{"formula": "Sr2GaSn", "sg": "P21/m", "xc": "r2SCAN", "formation energy per atom [eV atom⁻¹]": -0.67}